Computed values

Q: What does r²SCAN+D3(BJ)-ATM give for Sc2S3 (#12) (under uniaxial strain of -1.5% in the [010] direction)?
A: The mean electronic relative permittivity is 7.197 and the long-wavelength refractive index (mean over directions) is 2.683.

Task: estimate the r2SCAN result for LaPd5Si2 (#71).
Answer: permittivity at 633 nm (ε1) -4.5 and permittivity at 633 nm (ε2) 19

Q: What does r2SCAN give for the (110) surface of ZrPt8Be4 (I4/mmm) (another cut)?
A: The surface energy is 1.6 J/m².

Q: What does PBEsol give for a (100) film of CaMgSb2 (about 9 Å thick ({100} on the underlying tetragonal axes), with Li for the outermost Mg)?
A: The work function is 3.9 eV.